Simulation summary

Within DFT-r2SCAN, Y2IrCu (Fm-3m) is found to have an absorption cross section per unit volume of a small sphere in water from 400 to 700 nm of 22 μm²/μm³ and an absorption cross section per unit volume of a small sphere in water from 700 to 1350 nm of 8.6 μm²/μm³.